Calculated properties

r²SCAN-L predicts that BaZrO3 (I4/mcm) has a volume of the conventional unit cell (Z = 4) of 297.5 Å³.

r2SCAN meta-GGA predicts that CaCoSb2 (P4/nmm) (remark: doubtful) has a unit cell volume (Z = 2) of 187.3 Å³.

PET-OMat-S (machine-learned potential) predicts that Au6BSn2 (Fm-3m) has a unit-cell volume of 677.0 Å³ and a number of atoms in the cell of 36.

HSE06 hybrid DFT predicts that Cd6BeTe7 (R3) has a cell volume V (hexagonal axes) of 1389 Å³ and a number of formula units Z of 3.

CHGNet 0.3.0 (machine-learned potential) predicts that Al3Ni2Pt (Fmm2) has a unit cell volume (Z = 4) of 328.7 Å³ and a volume per atom of 13.69 Å³.

r2SCAN meta-GGA predicts that BaSb2O4 (C2/c) has a cell volume V of 519.4 Å³ and a number of atoms in the cell of 28.

PET-OMat-S (machine-learned potential) predicts that Al3InAs3Sb (P3m1) has a unit cell volume of 213.1 Å³, a number of atoms in the cell of 8 and a volume per atom of 26.63 Å³.

rigid-ion Morse (force field) gives SnGeSiO6 (P2) a unit-cell volume (Z = 1) of 161.9 Å³ and a volume per atom of 17.99 Å³.

DFT-LDA predicts that hexagonal close-packed ruthenium has a unit-cell volume of 26.33 Å³, a number of atoms in the cell of 2 and a volume per atom of 13.16 Å³.

HSE06 hybrid DFT gives Pb3SnS2Se2 (Cmmm) a conventional cell volume (16 atoms) of 440.0 Å³.

DFT (PBEsol) gives Ti2WSiC4 (P3m1) a unit cell volume (8 atoms) of 97.31 Å³.

DFT (PBEsol) gives In2BP2As (Cm) a volume of the conventional unit cell of 247.9 Å³, a number of formula units Z of 2 and a volume per atom of 20.66 Å³.